HSE06 predicts that Zn4In2AsPN8 (Pm) has a conventional cell volume of 191.2 Å³, a number of formula units Z of 1 and a volume per atom of 11.95 Å³. MACE-MPA-0 (machine-learned potential) predicts that Ce2ZrO6 (Immm) has a volume of the unit cell of 231.2 Å³, a number of atoms in the cell of 18 and a volume per atom of 12.84 Å³. r2SCAN gives Ti4Ru5In (P4/mmm) a cell volume (Z = 1) of 148.3 Å³. rev-vdW-DF2 gives 2H-tungsten ditelluride (P63/mmc) a unit-cell volume of 152.8 Å³, a number of formula units Z of 2 and a volume per atom of 25.47 Å³. PBE gives tetragonal PTO a cell volume V (Z = 1) of 70.27 Å³ and a volume per atom of 14.05 Å³. PBE predicts that Ba2ZnWO6 (Fm-3m) has a conventional cell volume (40 atoms) of 550.8 Å³ and a volume per atom of 13.77 Å³. HSE06 gives K2PbHfSe4 (P2/m) a volume of the unit cell (Z = 1) of 231.4 Å³. r2SCAN gives Li12BaCa4 (P-6m2) a unit cell volume (17 atoms) of 505.6 Å³ and a volume per atom of 29.74 Å³. rev-vdW-DF2 gives BaSbSi (P-6m2) a cell volume of 97.78 Å³ and a number of atoms in the cell of 3. r2SCAN+rVV10 predicts that Li3YU2Te6 (C2/m) has a volume of the conventional unit cell of 704.6 Å³ and a number of formula units Z of 2. PBE predicts that nickel(II) sulfide (Fm-3m) has a volume of the unit cell (Z = 4) of 106.0 Å³ and a volume per atom of 13.25 Å³. r2SCAN gives Ti6ON5 (C2/m) a conventional cell volume of 229.2 Å³, a number of formula units Z of 2 and a volume per atom of 9.550 Å³. r2SCAN gives LiMnZn6 (P4/mmm) a unit cell volume (8 atoms) of 111.3 Å³ and a volume per atom of 13.91 Å³. r2SCAN+rVV10 predicts that RbTl3In2Br6 (C2/m) has a conventional cell volume of 872.2 Å³ and a number of atoms in the cell of 24. HISS predicts that Mg2CdSc6In3 (C2/m) has a unit cell volume of 536.2 Å³ and a number of formula units Z of 2. PET-OMat-S (machine-learned potential) gives TiPtGe (P-43m) a cell volume V of 225.5 Å³, a number of atoms in the cell of 12 and a volume per atom of 18.79 Å³. r2SCAN predicts that Sc2AsSb (R-3m) has a conventional cell volume (hexagonal axes) of 275.4 Å³, a number of formula units Z of 3 and a volume per atom of 22.95 Å³. r2SCAN+D4 gives lanthanum tritelluride (Cmcm) a unit cell volume of 521.6 Å³ and a number of formula units Z of 4. r2SCAN+U predicts that MnSnRuO6 (P42nm) has a cell volume V of 192.8 Å³ and a number of formula units Z of 2. OFR2 predicts that HfNb2WP4 (Pmm2) has a cell volume V of 126.6 Å³ and a number of formula units Z of 1. r2SCAN predicts that Fr2NaGaF6 (Fm-3m) has a cell volume (40 atoms) of 689.1 Å³. r2SCAN+U predicts that nickel orthotellurate (R-3) has a unit cell volume (hexagonal axes) of 326.4 Å³ and a number of atoms in the cell of 30. MACE-MPA-0 (machine-learned potential) gives cesium lead triiodide (Pm-3m) a volume of the unit cell of 263.4 Å³ and a number of formula units Z of 1. r2SCAN+rVV10 predicts that strontium nitrate (Pa-3) has a unit cell volume (36 atoms) of 456.1 Å³. RPBE gives monoclinic boron sulfide (P21/c) (remark: it relaxed far from the starting structure) a cell volume V of 1336 Å³ and a number of formula units Z of 8. r2SCAN predicts that Ca3NiCu3 (C2/m) has a unit-cell volume of 590.0 Å³ and a number of formula units Z of 4. PBE gives Y(BH4)H2 (P-3) a volume of the conventional unit cell of 167.2 Å³, a number of atoms in the cell of 16 and a volume per atom of 10.45 Å³. r2SCAN gives Sc4IrGa12 (Im-3m) a conventional cell volume (Z = 2) of 576.3 Å³. r2SCAN+rVV10 predicts that Au2SbI (C2/m) has a conventional cell volume (160 atoms) of 4445 Å³. PBEsol predicts that hcp magnesium (P63/mmc) has a unit cell volume of 45.02 Å³ and a number of atoms in the cell of 2. LDA predicts that Zn4Te3O (P-43m) has a unit cell volume (8 atoms) of 177.3 Å³ and a volume per atom of 22.17 Å³. PBE predicts that Eu5Au11In4 (I4/m) has a cell volume of 926.0 Å³, a number of atoms in the cell of 40 and a volume per atom of 23.15 Å³.